{"compound": "Fm-3m ZrO2(111) on P63mc InN(0001)A", "method": "r²SCAN+rVV10 with HSE06 band edges", "valence offset (film less substrate) [eV]": -2.40, "conduction offset (film less substrate) [eV]": 1.91}
{"compound": "AlZrMg2", "space_group": "P4/mmm, tetragonal", "method": "DFT-r2SCAN", "remark": "metallic, and in good metals electrons carry most of the heat", "bulk over shear modulus": 1.39, "longitudinal sound speed [km/s]": 6.46, "transverse sound speed [km/s]": 3.91, "mean sound speed [km/s]": 4.32, "Debye temperature [K]": 475, "minimum lattice thermal conductivity [W/(m K)]": 1.1}
{"compound": "ZrFe4Ir", "space_group": "F-43m", "method": "DFT-r2SCAN", "absorption of a small sphere in water (400 to 700 nm) [μm²/μm³]": 13, "absorption of a small sphere in water (700 to 1350 nm) [μm²/μm³]": 3.5}
{"compound": "Ag2CuCoPb4N2", "space_group": "I4/mmm, tetragonal", "method": "BEEF-vdW", "energy of formation [eV per atom]": 0.33}
{"compound": "Sc/SiGe(110) Schottky junction", "method": "r²SCAN with HSE06 band edges", "electron barrier [eV]": 0.46, "hole barrier [eV]": 0.58}
{"compound": "tetragonal GeP", "space_group": "I4mm, tetragonal", "method": "DFT-r2SCAN", "resistivity from phonons at 300 K (in the basal plane) [μΩ cm]": 4.516, "resistivity from phonons at 300 K (along c) [μΩ cm]": 36.43, "electron-phonon coupling constant λ": 0.358, "electrons' mean free path at 300 K [nm]": 18.06}
{"compound": "Sr4BiO13P3", "space_group": "P2_1/m, monoclinic", "method": "DFT-r2SCAN", "hole mass (along b) [m_e]": 0.98, "hole mass (at 14° from the normal to the ab plane) [m_e]": 3.0, "hole mass (at 14° from a) [m_e]": 7.9}
{"compound": "InCaBaN", "space_group": "Cmcm, orthorhombic", "method": "r²SCAN+rVV10", "bulk modulus [GPa]": 38}
{"compound": "Al4YSr", "space_group": "F-43m, cubic", "method": "DFT-r2SCAN", "mean Bader basin volume (Sr) [Å³]": 18.4, "mean Bader basin volume (Y) [Å³]": 18.3, "mean Bader basin volume (Al) [Å³]": 23.3}
{"compound": "Cr2La3N6", "space_group": "I4/mmm, tetragonal", "method": "DFT-r2SCAN", "bulk modulus [GPa]": 165}
{"compound": "Pt5Te6", "space_group": "R-3m, rhombohedral", "method": "r²SCAN+rVV10", "net moment [μB per atom]": 0.00}
{"compound": "SnGaYLa", "space_group": "Amm2, orthorhombic", "method": "DFT-r2SCAN", "shear modulus [GPa]": 41.4, "Young's modulus [GPa]": 102, "Poisson ratio": 0.23, "density [g/cm³]": 6.16, "hydrostatic bulk modulus [GPa]": 64.0, "universal anisotropy index": 0.46}
{"compound": "Nb2K4S11", "space_group": "Pca2_1, orthorhombic", "method": "r²SCAN+rVV10", "energy above hull [meV/atom]": 0.0, "cohesive energy [eV/atom]": 4.09, "density [g/cm³]": 2.67}
{"compound": "Ta2TiO6", "space_group": "P4_2/mnm, tetragonal", "method": "DFT-r2SCAN", "calculated band gap [eV]": 0.00}
{"compound": "La4Co3FeO12", "space_group": "P-1", "method": "DFT-r2SCAN", "volume [Å³ per atom]": 11.3}
{"compound": "quartz-type SiO2(0001)–Nb(110) interface", "method": "r²SCAN+rVV10", "remark": "this method failed its lab check", "work of separation [J/m²]": 0.28, "work of adhesion (at most twice the metal's surface energy) [J/m²]": 0.28, "contact angle [degrees]": 153}
{"compound": "Pd5Co", "space_group": "P-62m, hexagonal", "method": "MEAM (force field)", "volume [Å³ per atom]": 14.0}
{"compound": "RbCdClBr2", "space_group": "P21/m", "system": "+0.75% biaxial strain in the (001) plane", "method": "PET-OMAD-S (machine-learned potential)", "volume [Å³ per atom]": 32.0}
{"compound": "NiRu3Mo2", "space_group": "P3m1, trigonal", "system": "[11-20]–[1-100] shear strain: +2.25%", "method": "DFT-PBEsol", "lowest optical phonon at the zone centre (negative if imaginary) [cm⁻¹]": 66.62}
{"compound": "CrAg3F7", "space_group": "Cm, monoclinic", "method": "r²SCAN+U", "energy of formation [eV per atom]": -1.90}
{"compound": "LuAsO4", "space_group": "I41/amd", "system": "at 300 K", "method": "DFT-r2SCAN", "cubic forces at classical thermal displacements percent of harmonic": 14, "four phonon percent of heat carrying phonons scattering": 5, "tunnelling percent of conductivity": 3}
{"compound": "CuUBr6", "space_group": "C2", "method": "r²SCAN+rVV10", "energy above hull [meV/atom]": 0.0, "cohesive energy [eV/atom]": 3.56, "density [g/cm³]": 5.24, "formation energy with spin-orbit coupling [eV/atom]": -1.191}
{"compound": "Na2SrPaS4", "space_group": "I-4m2", "method": "DFT-HSE06", "calculated band gap [eV]": 2.06}
{"compound": "Cu3PO4", "space_group": "P-43m", "system": "electrons", "method": "r²SCAN + SOC", "remark": "The undoped crystal's own electrons and holes change the coefficient by 10 μV/K or more up to 10²⁰ per cm³ at 300 K, up to 10²⁰ at 600 K and up to 10²⁰ at 900 K, and the second set's often at heavier doping and lower temperature too. Those values, of which some even have their sign reversed, hang on the overlap, and on giving electrons and holes the same relaxation time. r2SCAN can close a real gap. HSE06 gives these bands a gap of 1.15 eV", "highest power factor over relaxation time (300 K) [×10¹⁰ W/(m K² s)]": 1.3, "highest power factor over relaxation time (600 K) [×10¹⁰ W/(m K² s)]": 4.4, "highest power factor over relaxation time (900 K) [×10¹⁰ W/(m K² s)]": 8.6}